thulium formate (space group R3m) / r2SCAN meta-GGA / strongest Raman line: 3078 cm-1 / strongest Raman line percent of area: 29 / strongest Raman line efficiency: 100 ×10⁻⁹ per cm per sr / total Raman efficiency: 350 ×10⁻⁹ per cm per sr / mean electronic permittivity: 2.98
KAl2(PO4)2F·4H2O (space group Pba2) / r2SCAN+rVV10 and r2SCAN / strongest Raman line: 3399 cm-1 / strongest Raman line percent of area: 11 / strongest Raman line efficiency: 19 ×10⁻⁹ per cm per sr / total Raman efficiency: 170 ×10⁻⁹ per cm per sr / mean electronic permittivity: 2.37
AlB2-type MgB2 (space group P6/mmm) / r2SCAN meta-GGA (remark: In frozen waves, with the same functional and other k-points, the mode nearest to the one at 526 cm⁻¹ lies at 547, so that frequency is doubtful) / strongest Raman line: 526 cm-1
Sr(OH)Cl (space group P63mc) / r2SCAN meta-GGA / strongest Raman line: 3765 cm-1 / strongest Raman line percent of area: 38 / strongest Raman line efficiency: 42 ×10⁻⁹ per cm per sr / total Raman efficiency: 110 ×10⁻⁹ per cm per sr / mean electronic permittivity: 2.63
cesium gold oxide (CsAuO) (space group I4/mmm) / r2SCAN+rVV10 and r2SCAN / strongest Raman line: 82 cm-1 / strongest Raman line percent of area: 38 / strongest Raman line efficiency: 250 ×10⁻⁹ per cm per sr / total Raman efficiency: 650 ×10⁻⁹ per cm per sr / mean electronic permittivity: 3.88
AgHgPS4 (space group Pc) / r2SCAN meta-GGA / strongest Raman line: 198 cm-1 / strongest Raman line percent of area: 21 / strongest Raman line efficiency: 1400 ×10⁻⁹ per cm per sr / total Raman efficiency: 7000 ×10⁻⁹ per cm per sr / mean electronic permittivity: 6.60
NaZn(CO3)(OH) (space group Pc) / r2SCAN meta-GGA / strongest Raman line: 3361 cm-1 / strongest Raman line percent of area: 22 / strongest Raman line efficiency: 46 ×10⁻⁹ per cm per sr / total Raman efficiency: 210 ×10⁻⁹ per cm per sr / mean electronic permittivity: 2.58
magnesium zinc nitride (Mg8ZnN6) (space group P63/mcm) / r2SCAN meta-GGA / strongest Raman line: 605 cm-1 / strongest Raman line percent of area: 19 / strongest Raman line efficiency: 71 ×10⁻⁹ per cm per sr / total Raman efficiency: 370 ×10⁻⁹ per cm per sr / mean electronic permittivity: 5.18
calcium magnesium oxide (Ca2MgO3) (space group P-3m1) / r2SCAN meta-GGA / strongest Raman line: 320 cm-1 / strongest Raman line percent of area: 47 / strongest Raman line efficiency: 11 ×10⁻⁹ per cm per sr / total Raman efficiency: 23 ×10⁻⁹ per cm per sr / mean electronic permittivity: 3.45
BaBi(SeO3)2Cl (space group Cmc21) / r2SCAN meta-GGA / strongest Raman line: 822 cm-1 / strongest Raman line percent of area: 16 / strongest Raman line efficiency: 180 ×10⁻⁹ per cm per sr / total Raman efficiency: 1100 ×10⁻⁹ per cm per sr / mean electronic permittivity: 3.99
danburite (CaSi2B2O8) / r2SCAN meta-GGA / strongest Raman line: 609 cm-1 / strongest Raman line percent of area: 26 / strongest Raman line efficiency: 17 ×10⁻⁹ per cm per sr / total Raman efficiency: 68 ×10⁻⁹ per cm per sr / mean electronic permittivity: 2.70
La2Hf2O7 (space group Cmc21) / r2SCAN meta-GGA / strongest Raman line: 356 cm-1 / strongest Raman line percent of area: 14 / strongest Raman line efficiency: 69 ×10⁻⁹ per cm per sr / total Raman efficiency: 490 ×10⁻⁹ per cm per sr / mean electronic permittivity: 4.30
C5H11KO8S (space group P21) / r2SCAN+rVV10 and r2SCAN / strongest Raman line: 3026 cm-1 / strongest Raman line percent of area: 8 / strongest Raman line efficiency: 35 ×10⁻⁹ per cm per sr / total Raman efficiency: 440 ×10⁻⁹ per cm per sr / mean electronic permittivity: 2.52
indium aluminum nitride (InAl2N3) (space group Cmc21) / r2SCAN meta-GGA / strongest Raman line: 556 cm-1 / strongest Raman line percent of area: 24 / strongest Raman line efficiency: 140 ×10⁻⁹ per cm per sr / total Raman efficiency: 560 ×10⁻⁹ per cm per sr / mean electronic permittivity: 5.06